First-principles data

Tl2RhBr6 (Fm-3m) by r2SCAN+rVV10 -> energy above hull 39 meV/atom, cohesive energy 2.83 eV/atom, states at Fermi level 0.77 per eV per atom, unenhanced Sommerfeld coefficient 16.20 mJ/(mol K²), density 6.42 g/cm³, formation energy with spin-orbit coupling -0.633 eV/atom
SrIn2Sn (P4/mmm) by DFT (r2SCAN) -> energy above hull 91 meV/atom, cohesive energy 2.86 eV/atom, states at Fermi level 0.52 per eV per atom, unenhanced Sommerfeld coefficient 4.84 mJ/(mol K²), density 6.41 g/cm³, formation energy with spin-orbit coupling -0.397 eV/atom
Ba2LaSnSe5 (Cmc2_1) by r2SCAN+rVV10 -> energy above hull 41 meV/atom, cohesive energy 4.69 eV/atom, states at Fermi level 0.06 per eV per atom, unenhanced Sommerfeld coefficient 1.35 mJ/(mol K²), density 5.46 g/cm³, formation energy with spin-orbit coupling -1.838 eV/atom
Hf6Os7Al16 (Fm-3m) by DFT (r2SCAN) -> energy above hull 45 meV/atom, cohesive energy 5.85 eV/atom, states at Fermi level 0.53 per eV per atom, unenhanced Sommerfeld coefficient 36.5 mJ/(mol K²), density 10.21 g/cm³, formation energy with spin-orbit coupling -0.598 eV/atom
Y2ScTe2 (P4/mbm) by r2SCAN+rVV10 -> energy above hull 111 meV/atom, cohesive energy 4.74 eV/atom, states at Fermi level 0.60 per eV per atom, unenhanced Sommerfeld coefficient 7.10 mJ/(mol K²), density 6.02 g/cm³, formation energy with spin-orbit coupling -1.147 eV/atom
Cs7Au4F (C2/m) by DFT (r2SCAN) -> energy above hull 47 meV/atom, cohesive energy 2.29 eV/atom, states at Fermi level 0.52 per eV per atom, unenhanced Sommerfeld coefficient 14.6 mJ/(mol K²), density 5.18 g/cm³, formation energy with spin-orbit coupling -0.648 eV/atom
NiBO3 (R-3c) by r2SCAN+U -> energy above hull 80 meV/atom, states at Fermi level 0.20 per eV per atom, unenhanced Sommerfeld coefficient 2.35 mJ/(mol K²), density 4.64 g/cm³
Pt7BiSb2 (I4/mmm) by DFT (r2SCAN) -> energy above hull 65 meV/atom, cohesive energy 4.92 eV/atom, states at Fermi level 0.28 per eV per atom, unenhanced Sommerfeld coefficient 6.6 mJ/(mol K²), density 16.13 g/cm³, formation energy with spin-orbit coupling -0.119 eV/atom
Li3MnPdO6 (C2) by DFT (r2SCAN) -> energy above hull 115 meV/atom, cohesive energy 4.23 eV/atom, states at Fermi level 0.27 per eV per atom, unenhanced Sommerfeld coefficient 7.0 mJ/(mol K²), density 4.44 g/cm³
SrCuAs2 (P4/nmm) by DFT (r2SCAN) -> energy above hull 68 meV/atom, cohesive energy 3.52 eV/atom, states at Fermi level 0.54 per eV per atom, unenhanced Sommerfeld coefficient 5.12 mJ/(mol K²), density 5.77 g/cm³
Sr2PdCu4Sb3 (P-4m2) by DFT (r2SCAN) -> energy above hull 65 meV/atom, cohesive energy 3.62 eV/atom, states at Fermi level 0.23 per eV per atom, unenhanced Sommerfeld coefficient 5.5 mJ/(mol K²), density 7.12 g/cm³, formation energy with spin-orbit coupling -0.523 eV/atom
Cu3Te4 (C2/m) by r2SCAN+rVV10 -> energy above hull 42 meV/atom, cohesive energy 3.22 eV/atom, states at Fermi level 0.42 per eV per atom, unenhanced Sommerfeld coefficient 6.86 mJ/(mol K²), density 7.01 g/cm³, formation energy with spin-orbit coupling -0.016 eV/atom